Calculated properties

| formula | symmetry | functional | remark | result |
|---|---|---|---|---|
| NpSi3 | #123 | PBEsol | - | magnetic moment 0.00 μB per formula unit |
| CoPdPt2Cu10 | #6 | BLYP | another spin order may be lower | magnetic moment 1.57 μB/formula unit |
| Rb2NbHO3 | #107 | r²SCAN | - | magnetic moment 0.00 μB/formula unit |
| LiIn2GaAs2Te2 | #115 | r2SCAN+rVV10 | - | total spin moment per formula unit 0.00 μB |
| MnP-type CrAs | - | RPBE | in its own antiferromagnetic order | magnetic moment 0.00 μB per formula unit |
| Cs2PaNp3O12 | P-1 | r²SCAN | - | net magnetic moment per f.u. 2.00 μB |
| Au2GeS3 | Cmc21 | r²SCAN | - | net magnetic moment per f.u. 0.00 μB |
| VI2Br | #38 | r2SCAN+U+rVV10 | - | total magnetic moment per formula unit 0.00 μB |
| ZnMoN2 | #186 | r2SCAN+rVV10 | - | total magnetic moment 0.00 μB per formula unit |
| PdSCl | #12 | r2SCAN+rVV10 | - | total spin moment 0.00 μB per formula unit |
| NaV2Te4 | #12 | PBEsol | - | total magnetic moment 0.00 μB/formula unit |
| Co5Mo3 | #123 | PBEsol | doubtful: it relaxed to a cell whose proportions differ from the given one's by over 8% | magnetic moment 0.00 μB/formula unit |
| RuI3Cl | Cmcm | r2SCAN+rVV10 | - | total magnetic moment 0.00 μB/formula unit |
| SrRh4BiAs2 | #123 | r²SCAN | - | magnetic moment per formula unit 0.00 μB |
| EuOs4Sb12 | Im-3 | revPBE+D3 | - | total spin moment 6.20 μB/formula unit |
| In3CrS6 | #146 | r²SCAN | - | net moment per formula unit 0.00 μB |
| B2 FeRh | - | WC | - | total magnetic moment 4.21 μB per formula unit |
| Zn3(PO4)2 | #64 | r²SCAN | - | net magnetic moment per f.u. 0.00 μB |
| KFeF6 | #166 | r²SCAN | another spin order may be lower | net moment 3.00 μB/formula unit |
| Si2B2O7 | #5 | r²SCAN | - | magnetic moment 0.00 μB/formula unit |
| Be2SeS | #122 | r²SCAN | - | net magnetic moment 0.00 μB/formula unit |
| CsPb2BrF4 | P4/mmm | r2SCAN+rVV10 | - | net magnetic moment 0.00 μB/formula unit |
| Fe3Sn2 | #166 | PBEsol | - | net moment per formula unit 5.96 μB |
| B2 ScAl | Pm-3m | r2SCAN+rVV10 | - | net magnetic moment 0.00 μB/formula unit |